## trigonal Ag₂Pt₃Pd (#164)
DFT-r2SCAN results
C11: 339 GPa
C12: 146 GPa
C13: 127 GPa
C33: 285 GPa
C44: 36.1 GPa
C14: -15.3 GPa

## tetragonal Ni₅CoAs (#123)
DFT-r2SCAN results
C11: 256 GPa
C12: 150 GPa
C13: 163 GPa
C33: 244 GPa
C44: 106 GPa
C66: 111 GPa